First-principles data

r²SCAN+rVV10 with HSE06 band edges predicts that an As dopant on a Ge site (AsGe) in ordered GeSe0.5S0.5 in P21/m (crystallographic site 2e at (0.11, 0.25, 0.37), synthesis conditions most favoring the defect) (remark: further charges may be stable) has a charge-state +1 formation energy (E_F at the VB maximum) of 0.30 eV and a charge-state -1 formation energy (E_F at the VB maximum) of 2.22 eV. r²SCAN+U predicts that MnFeSi2O6 in C2/c has a main component V_zz of the EFG tensor at Mn of -2.92 ×10²¹ V/m², a Mn quadrupolar asymmetry parameter η_Q of 0.72, a modulus of the manganese nuclear quadrupole coupling e²Qq/h of 23.3 MHz, a highest Mn NQR frequency of 6.45 MHz, a main component V_zz of the EFG tensor at Fe of 8.92 ×10²¹ V/m² and a Fe quadrupolar asymmetry parameter η_Q of 0.16. r²SCAN+rVV10 gives ZrIn3 in I4/mmm a modulus of elasticity in shear of 57 GPa and a Young's modulus (Y) of 142 GPa. DFT (r2SCAN) gives CaSnWO6 in P-31c an energy above the convex hull of 135 meV atom⁻¹, a cohesion energy of 5.78 eV per atom, a crystallographic density D_x of 6.07 g/cm3 and a formation enthalpy with spin-orbit coupling of -2.396 eV per atom.